{"formula": "Nb₂CP MAX phase", "xc": "DFT (r2SCAN)", "magnetic moment per formula unit [μB]": 0.00}
{"formula": "GaGeCO6", "sg": "Cmce", "xc": "r2SCAN+rVV10", "magnetic moment per formula unit [μB]": 0.00}
{"formula": "NpRb₂I₆", "sg": "R3̄, #148", "xc": "r2SCAN+rVV10", "magnetic moment per formula unit [μB]": 0.00}
{"formula": "rutile NiF₂", "sg": "P4₂/mnm, #136", "xc": "rVV10", "remark": "in its own antiferromagnetic order", "magnetic moment per formula unit [μB]": 0.00}
{"formula": "Al₄RhNi₃", "sg": "P4/mmm, #123", "xc": "DFT (r2SCAN)", "magnetic moment per formula unit [μB]": 0.00}
{"formula": "SnPt₂Mn", "sg": "Fm3̄m, #225", "xc": "DFT (r2SCAN)", "remark": "another spin order may be lower", "magnetic moment per formula unit [μB]": 4.37}
{"formula": "BiCeO₂Te", "sg": "P2₁/m, #11", "xc": "DFT (r2SCAN)", "remark": "another spin order may be lower", "magnetic moment per formula unit [μB]": 0.89}
{"formula": "Eu₄Sb₂O", "sg": "I4/mmm, #139", "xc": "PBEsol+SOC", "magnetic moment per formula unit [μB]": 27.82}
{"formula": "GaCo₄Mn₃", "sg": "I4/mmm, #139", "xc": "DFT (r2SCAN)", "magnetic moment per formula unit [μB]": 12.20}
{"formula": "half-Heusler CdLiSb", "xc": "r2SCAN+rVV10", "magnetic moment per formula unit [μB]": 0.00}
{"formula": "Pb₄CuMnSc₂", "sg": "Amm2, #38", "xc": "GAM", "remark": "another spin order may be lower", "magnetic moment per formula unit [μB]": 3.46}
{"formula": "alpha-MoCl₃", "sg": "C2/m, #12", "xc": "r2SCAN+rVV10", "magnetic moment per formula unit [μB]": 0.00}
{"formula": "double perovskite TaGaCa₂O₆", "xc": "DFT-PBE", "magnetic moment per formula unit [μB]": 0.00}
{"formula": "InFe", "sg": "Cmmm, #65", "xc": "HISS", "remark": "another spin order may be lower", "magnetic moment per formula unit [μB]": 2.63}
{"formula": "Hf2CoIn", "sg": "P4/mmm", "xc": "DFT (LDA)", "magnetic moment per formula unit [μB]": 0.17}
{"formula": "BaMnS₂O₈", "sg": "C2/m, #12", "xc": "r2SCAN+U", "magnetic moment per formula unit [μB]": 0.00}
{"formula": "GeSi₃O₈", "sg": "C2, #5", "xc": "DFT (r2SCAN)", "magnetic moment per formula unit [μB]": 0.00}
{"formula": "Fe6AlSi", "sg": "P4/mmm", "xc": "r2SCAN-L", "magnetic moment per formula unit [μB]": 13.50}
{"formula": "TlCuRb₂F₆", "sg": "Fm3̄m, #225", "xc": "vdW-DF2", "magnetic moment per formula unit [μB]": 0.00}
{"formula": "FePdAsCl", "sg": "Pmm2", "xc": "rev-vdW-DF2", "remark": "another spin order may be lower", "magnetic moment per formula unit [μB]": 2.83}
{"formula": "MnK₂Cl₄Br₂", "sg": "I4/mmm, #139", "xc": "rSCAN", "remark": "another spin order may be lower", "magnetic moment per formula unit [μB]": 3.00}
{"formula": "LuYO2I2", "sg": "P4mm", "xc": "rev-vdW-DF2", "magnetic moment per formula unit [μB]": 0.00}
{"formula": "KNaVF6", "sg": "F-43m", "xc": "DFT-PBEsol", "remark": "another spin order may be lower", "magnetic moment per formula unit [μB]": 1.00}
{"formula": "VIn₃Se₄", "sg": "I4̄3m, #217", "xc": "DFT-PBE", "magnetic moment per formula unit [μB]": 0.00}
{"formula": "MnCsBr₃", "sg": "P6₃/mmc, #194", "xc": "vdW-DF-C09", "remark": "not the ground state", "magnetic moment per formula unit [μB]": 5.0}
{"formula": "Ni₂CoAu₅", "sg": "I4/mmm, #139", "xc": "MS2", "remark": "another spin order may be lower", "magnetic moment per formula unit [μB]": 3.45}
{"formula": "FeH₂B₂O₅", "sg": "Cm, #8", "xc": "r2SCAN+U", "magnetic moment per formula unit [μB]": 0.00}
{"formula": "Sr₂SiSe₄", "sg": "P2₁/c, #14", "xc": "HSEsol", "magnetic moment per formula unit [μB]": 0.00}
{"formula": "IrSr₃", "sg": "Pnma, #62", "xc": "DFT (r2SCAN)", "magnetic moment per formula unit [μB]": 0.00}
{"formula": "RuCuBa₄O₈", "sg": "C2/m, #12", "xc": "DFT (r2SCAN)", "magnetic moment per formula unit [μB]": 0.00}
{"formula": "Ga₂Sr₅", "sg": "C2/c, #15", "xc": "DFT (r2SCAN)", "magnetic moment per formula unit [μB]": 0.02}
{"formula": "perovskite MnRbF₃", "sg": "Pm3̄m, #221", "xc": "DFT (r2SCAN)", "remark": "in its own antiferromagnetic order", "magnetic moment per formula unit [μB]": 0.00}